monoclinic Ag$_2$ScTe$_3$ (P2$_1$/m) was studied in r2SCAN+rVV10, where its resistivity × MFP, worst axis equals 104 ×10⁻¹⁶ Ω m².